Simulation summary

Formula & Symmetry & Theory & Remark & Result \\
\hline
ordered Ge$_{0.2}$Sn$_{0.8}$ & R$\bar{3}$m & SevenNet-l3i5 (machine-learned potential) & - & volume of the conventional unit cell (hexagonal axes, 30 atoms) 1000 Å³ \\
Ru$_5$CoMn$_2$ & Pmm2 & DFT-r2SCAN & - & volume of the unit cell 105.4 Å³; number of formula units Z 1 \\
Mo$_2$ZrHf & P4/mmm & TPSS & - & unit cell volume 72.67 Å³; number of formula units Z 1 \\
HfAg$_3$F$_7$ & R3m & revTPSS & - & cell volume V (hexagonal axes) 463.2 Å³; number of formula units Z 3 \\
LiNa2CuSe2 & P-6m2 & DFT-PBEsol & - & unit cell volume 117.6 Å³; number of formula units Z 1 \\
CeCsSe$_2$ & P6$_3$/mmc & r2SCAN+rVV10 & - & cell volume V (Z = 2) 278.8 Å³; volume per atom 34.85 Å³ \\
CrRuAs$_2$ & Pmc2$_1$ & DFT-r2SCAN & doubtful & unit cell volume 125.6 Å³; number of formula units Z 2 \\
AgMn3O6 & P2/m & r2SCAN+U & - & unit cell volume (Z = 2) 276.4 Å³ \\
HfMnF$_6$ & Fm$\bar{3}$m & DFT-r2SCAN & - & cell volume 553.2 Å³; number of formula units Z 4; volume per atom 17.29 Å³ \\
Cd$_{15}$CuSe$_{16}$ & Im$\bar{3}$m & B3LYP & - & volume of the unit cell 1530 Å³; number of atoms in the cell 64; volume per atom 23.91 Å³ \\
Ga$_3$InP$_3$As & R3m & DFT-r2SCAN & - & volume of the conventional unit cell (hexagonal axes) 533.2 Å³; number of formula units Z 3 \\
antifluorite Mg$_2$C & - & revM06 & - & unit-cell volume (12 atoms) 155.6 Å³ \\
villiaumite (NaF) & - & DFT-r2SCAN & - & volume of the conventional unit cell 96.98 Å³; number of atoms in the cell 8 \\
TaAlPbCaO$_6$ & R3 & DFT-r2SCAN & - & cell volume (hexagonal axes, Z = 3) 349.2 Å³ \\
ScNaS$_2$ & P$\bar{3}$m1 & DFT-PBEsol & - & unit cell volume (Z = 1) 79.66 Å³; volume per atom 19.92 Å³ \\
Ti$_4$ScN$_4$ & C2/m & DFT-r2SCAN & - & volume of the conventional unit cell (Z = 2) 196.0 Å³ \\
MgWMo2Se6 & P-1 & r2SCAN+rVV10 & - & volume of the unit cell 813.2 Å³; number of formula units Z 4 \\
ZnTe & P6222 & PET-OMAD-S (machine-learned potential) & - & unit-cell volume 151.1 Å³; number of atoms in the cell 6 \\
B19 PtMo & - & DFT-PBEsol & - & unit cell volume (Z = 2) 59.49 Å³; volume per atom 14.87 Å³ \\
Hg$_3$BeS$_4$ & Amm2 & DFT (LDA) & - & cell volume (16 atoms) 344.5 Å³ \\
AgErOS & I$\bar{4}$m2 & DFT-PBE & - & volume of the conventional unit cell (Z = 4) 288.3 Å³; volume per atom 18.02 Å³ \\
CrBi$_7$Ag$_8$F$_{32}$ & C2/m & r2SCAN0 & - & conventional cell volume (96 atoms) 1437 Å³ \\
VS & Cmcm & PET-OMat-S (machine-learned potential) & - & volume of the unit cell 106.8 Å³; number of atoms in the cell 8; volume per atom 13.34 Å³ \\
ZrIn$_2$MgN$_4$ & I$\bar{4}$2m & r2SCAN+D3(BJ)-ATM & - & unit cell volume 236.4 Å³; number of formula units Z 2 \\
FeCa$_2$SbO$_6$ & I4/m & r2SCAN+U & - & volume of the unit cell (Z = 2) 234.8 Å³ \\
SnSiGe2 & P-4m2 & DFT-PBE & - & volume of the conventional unit cell 102.6 Å³; number of atoms in the cell 4 \\
FeSi$_3$ & P$\bar{1}$ & DFT-r2SCAN & - & volume of the unit cell (64 atoms) 893.4 Å³; volume per atom 13.96 Å³ \\
PtCoSbO$_6$ & P$\bar{3}$1c & r2SCAN+U & - & unit cell volume (Z = 2) 200.5 Å³ \\
W2CoIrNi2Si6 & Fmm2 & SG4 & - & conventional cell volume 682.6 Å³; number of formula units Z 4 \\
RhSnTe & P21/c & DFT-r2SCAN & - & unit cell volume 271.6 Å³; number of formula units Z 4; volume per atom 22.63 Å³ \\
RbHInBP2O9 & P-1 & PBEsol+D3(BJ) & - & volume of the unit cell (Z = 2) 359.2 Å³ \\
Er2CdS4 & Fd-3m & LAK & - & cell volume V (Z = 8) 1427 Å³ \\